First-principles data

compound	functional	remark	electron barrier [eV]	hole barrier [eV]	experimental value
fcc Ag (100)/cubic GaAs (100), fit 2	r2SCAN+rVV10 with HSE06 band edges	this method failed a lab check: a barrier's change between two metals on one substrate	1.04	0.263	Ag on GaAs: Schottky barrier for electrons = 0.9 eV (n-type, NH4OH:H2O2:H2O etched (residual oxide 8-10 A), as-deposited contact, current-voltage), Schottky barrier for holes = 0.44 eV (300 K, p-type)
Si (001)/BaGe interface	r2SCAN with HSE06 band edges	-	0.13	0.99	-